According to r2SCAN with HSE06 band edges, Au on Ba's site in BaAu2O4 (I41/a) (remark: further charges may be stable) has a transition level above valence band (0/-1) of 1.56 eV and a transition level below conduction band (0/-1) of 1.54 eV. According to r2SCAN with HSE06 band edges, the point defect Mg$_\text{i}$ in 4H-SiC (P6$_{3}$mc, #186) (remark: further charges may be stable) has a transition level above valence band (+2/+1) of 2.95 eV, a transition level below conduction band (+2/+1) of 0.19 eV and a transition level below conduction band (+1/0) of 0.05 eV. At the HSE06 level, Y on Th's site in K2ThSeS2 (C2/m) shows a transition level above valence band (+1/-1) of 1.00 eV and a transition level below conduction band (+1/-1) of 2.66 eV. At the DD-RSH-CAM level, interstitial Cl in Na3DyCl6 (P21/c) (remark: 4f levels left out) shows a transition level above valence band (+1/-1) of 3.05 eV and a transition level below conduction band (+1/-1) of 5.83 eV. According to r2SCAN+rVV10 with HSE06 band edges, the point defect I$_\text{Te}$ in rhombohedral Bi$_{2}$Te$_{3}$ (site 6c at 0 0 0.21) (remark: further charges may be stable) has a transition level above valence band (+1/0) of 0.85 eV and a transition level below conduction band (+1/0) of 0.00 eV. According to r2SCAN with HSE06 band edges, Bi vacancy in Bi2W2O9 (Pbcn) (remark: further charges may be stable) has a transition level above valence band (+2/+1) of 0.90 eV, a transition level below conduction band (+2/+1) of 2.67 eV, a transition level above valence band (+1/-3) of 1.29 eV and a transition level below conduction band (+1/-3) of 2.28 eV. According to HSE06, Mg on Na's site in NaSn2(PO4)3 (R-3c) has a transition level above valence band (+1/-1) of 4.05 eV and a transition level below conduction band (+1/-1) of 1.31 eV. At the HSE06 level, the point defect Si$_\text{Ga}$ in trigonal BaInGaF$_{6}$ (P3m1, #156) shows a transition level above valence band (+1/0) of 3.98 eV, a transition level below conduction band (+1/0) of 0.84 eV, a transition level above valence band (0/-1) of 4.02 eV and a transition level below conduction band (0/-1) of 0.79 eV.